Computed values

Task: estimate the r2SCAN+rVV10 result for orthorhombic Ru3Se5F2 (Pca2_1, no. 29).
Answer: total spin moment per formula unit 0.00 μB